Na₄PbF₆ in Cmcm, #63 was studied in r2SCAN, where its electron density of states mass equals 0.89 m_e, its effective density of conduction states at 300 K equals 2.1e+19 per cm³, its distance to the next conduction band equals 0.23 eV, its hole mass equals 19 m_e, its hole density of states mass equals 19 m_e and its effective density of valence states at 300 K equals 2.1e+21 per cm³. the sulvanite-type Cu₃VSe₄ (100)/cubic SrTiO₃ (100) interface was studied in r²SCAN+rVV10, where its shortest distance across equals 1.85 Å and its interface dipole equals -0.698 eV. Ru₂AuAl₃ in Cmmm, #65 was studied in PET-OMAD-S (machine-learned potential), where its formation energy equals -0.66 eV per atom. Within r²SCAN+rVV10, bilayer PbBi2S4 (remark: this method failed a lab check: work of separation) is found to have a work of separation of 0.279 J/m². Electron carriers in Sr₃MoO₆ in P2₁/c, #14 was studied in r²SCAN with spin–orbit coupling, where its Seebeck coefficient at 600 K (doping 1e+18 per cm³) equals -695 μV/K, its Seebeck coefficient at 600 K (doping 1e+19 per cm³) equals -497 μV/K, its Seebeck coefficient at 600 K (doping 1e+20 per cm³) equals -305 μV/K and its Seebeck coefficient at 600 K (doping 1e+21 per cm³) equals -138 μV/K. The neutral point defect V_Cr in Ca₂CrN₃ in P1̄, #2 (Cr-rich growth conditions) was studied in r2SCAN, where its change of net moment equals 0.0 μB. Within r²SCAN+rVV10, the (100) surface of La4PtTe2S in P2/m (ending in half a plane of TeS over La) is found to have an outer atoms move out from slab middle (Te) of 0.02 Å and an outer atoms move out from slab middle (S) of -0.30 Å. Within r²SCAN+rVV10, Li₃LaBi₂ in P3̄m1, #164 is found to have a shear modulus of 30 GPa and a Young's modulus of 72 GPa.